DFT results

a-C80H20 (2.614 g/cc)
functional: r²SCAN+rVV10
remark: a learned potential made the glass
E-modulus: 421 GPa
mean coordination: 3.48
bond length (mean): 1.491 Å
per-atom formation energy: 0.403 eV per atom
hydrostatic stress (compression positive): 14 GPa